DFT results

Crystal  Space group  Case  Method  Result
GdNi<sub>4</sub>B  P6/mmm, No. 191  -  DFT-r2SCAN  partial DOS of Gd 5d states at E<sub>F</sub> per eV and Gd atom 0.29; partial DOS of Gd 4f states at E<sub>F</sub> per eV and Gd atom 0.018; partial DOS of Ni 3d states at E<sub>F</sub> per eV and Ni atom 0.33; partial DOS of B 2p states at E<sub>F</sub> per eV and B atom 0.21
GeC  P3m1, No. 156  pressurized to 5 GPa  GFN1-xTB (tight binding)  lowest optical-branch frequency at the BZ center (negative for an imaginary mode) 87.44 cm^-1
pure-silica zeolite RHO (SiO<sub>2</sub>)  -  -  DFT-r2SCAN  total magnetic moment per atom 0.0 μB per atom
C3H8CaNO7P  P2_1, no. 4  conduction-band electrons  r2SCAN+SOC  peak thermoelectric power factor per relaxation time at room temperature 5.0 ×10¹⁰ W/(m K² s); peak thermoelectric power factor per relaxation time at 600 K 5.9 ×10¹⁰ W/(m K² s); peak thermoelectric power factor per relaxation time at 900 K 5.0 ×10¹⁰ W/(m K² s)
CeMoO<sub>4</sub>Cl  Pc, No. 7  -  r2SCANh  E<sub>form</sub> -2.8 eV atom⁻¹
YRh on AlN(0001)  -  -  DFT-r2SCAN  γ<sub>int</sub> 1.53 J/m^2
YAgZn<sub>17</sub>  R3m, No. 160  -  DFT-r2SCAN  atomic volume 15 Å³ per atom
AuTaCl<sub>6</sub>  R-3, No. 148  -  DFT-HSE06  calculated band gap 2.1 eV